Computed values

Q: What does r2SCAN+D4 give for CuNF in P-3m1?
A: The volume of the unit cell (Z = 2) is 75.54 Å³ and the volume per atom is 12.59 Å³.

Task: estimate the PET-MAD-S 1.6+D3(BJ) (machine-learned potential) result for cadmium germanium nitride in R-3m.
Answer: volume of the unit cell (hexagonal axes, 12 atoms) 129.6 Å³

Q: What does HSE06 give for CaPbBi4Nb4O18 in Cm?
A: The volume of the unit cell is 776.2 Å³ and the number of formula units Z is 2.

Task: estimate the PET-OMat-S (machine-learned potential) result for Zr4TiAg in P4/mmm.
Answer: volume of the unit cell (6 atoms) 127.4 Å³

Task: estimate the r2SCAN+rVV10 result for RbBa2Pt in P3m1.
Answer: volume of the unit cell 218.2 Å³, number of formula units Z 1 and volume per atom 54.56 Å³

Task: estimate the PET-OMat-S (machine-learned potential) result for spinel cadmium indium selenide in Fd-3m.
Answer: volume of the unit cell 1554 Å³ and number of formula units Z 8

Q: What does r²SCAN give for Y3CoSi3I in R3m?
A: The volume of the unit cell (hexagonal axes, Z = 3) is 528.7 Å³ and the volume per atom is 22.03 Å³.

Q: What does PBEsol give for InGaAl2P4 in P-4m2?
A: The volume of the unit cell (8 atoms) is 172.1 Å³.

Task: estimate the r²SCAN result for Cu5Ga2Al3O10 in R-3m.
Answer: volume of the unit cell (hexagonal axes, 60 atoms) 617.4 Å³

Task: estimate the r²SCAN result for Hf6FeBi2 in P-62m.
Answer: volume of the unit cell (9 atoms) 192.7 Å³

Task: estimate the r2SCAN+rVV10 result for SrCdAlF7 in Pbca.
Answer: volume of the unit cell 983.2 Å³, number of formula units Z 8 and volume per atom 12.29 Å³

Task: estimate the rev-vdW-DF2 result for Zn3SiS2F6 in P-3m1.
Answer: volume of the unit cell 193.3 Å³ and number of atoms in the cell 12

Task: estimate the PET-OMAD-S (machine-learned potential) result for Sn2PbSi in R3m.
Answer: volume of the unit cell (hexagonal axes, 12 atoms) 386.2 Å³

Task: estimate the r²SCAN result for FrClF4 in C2/c.
Answer: volume of the unit cell 517.0 Å³ and number of formula units Z 4

Task: estimate the HISS result for W7Cu in C2/m.
Answer: volume of the unit cell (16 atoms) 245.9 Å³

Task: estimate the r²SCAN result for ScAl5B2N8 in P3m1.
Answer: volume of the unit cell 156.9 Å³ and number of formula units Z 1

Task: estimate the LDA result for BaPdRuGe2 in I-4m2.
Answer: volume of the unit cell 202.5 Å³ and number of formula units Z 2

Q: What does PBEsol give for Y6C2N in C2/m?
A: The volume of the unit cell (18 atoms) is 387.8 Å³.

Task: estimate the r2SCAN+rVV10 result for ScInSnS3 in P21/m.
Answer: volume of the unit cell (12 atoms) 290.8 Å³

Task: estimate the MACE-MPA-0 (machine-learned potential) result for CaCO3 in Imm2.
Answer: volume of the unit cell (Z = 2) 123.8 Å³ and volume per atom 12.38 Å³

Q: What does r²SCAN give for Ra2Ru3O8 in C2/m?
A: The volume of the unit cell (26 atoms) is 404.0 Å³ and the volume per atom is 15.54 Å³.

Task: estimate the PBEsol result for In2GaBAs4 in I-4.
Answer: volume of the unit cell 357.7 Å³ and number of formula units Z 2

Q: What does r2SCAN+U give for Cr3Ir4O14 in Pnnm?
A: The volume of the unit cell (42 atoms) is 432.2 Å³.

Q: What does SevenNet-l3i5 (machine-learned potential) give for Al3GaSi2O10 in Pnn2?
A: The volume of the unit cell is 360.6 Å³ and the number of atoms in the cell is 32.

Task: estimate the PBEsol result for NiSnSb2 in R3m.
Answer: volume of the unit cell (hexagonal axes, Z = 3) 332.3 Å³

Q: What does r²SCAN give for LaAg4Ga2 in Cmmm?
A: The volume of the unit cell is 280.6 Å³ and the number of formula units Z is 2.

Q: What does r2SCAN+rVV10 give for 1T-TiTe2 in P-3m1?
A: The volume of the unit cell is 81.79 Å³ and the number of formula units Z is 1.

Task: estimate the r2SCAN+rVV10 result for Hf2ZrSe3Te3 in P3m1.
Answer: volume of the unit cell 252.1 Å³ and number of formula units Z 1

Q: What does PET-OMat-S+D3(BJ) (machine-learned potential) give for titanium dioxide in P42/nmc?
A: The volume of the unit cell is 59.13 Å³, the number of formula units Z is 2 and the volume per atom is 9.855 Å³.

Q: What does r2SCAN0 give for HeCs2SiF6 in Fm-3m?
A: The volume of the unit cell is 700.8 Å³ and the number of atoms in the cell is 40.

Task: estimate the r2SCAN+rVV10 result for HfNiSi2 in Cmcm.
Answer: volume of the unit cell 226.3 Å³ and number of atoms in the cell 16

Q: What does PET-OMat-S (machine-learned potential) give for MnFe3Co in Imm2?
A: The volume of the unit cell is 110.1 Å³ and the number of atoms in the cell is 10.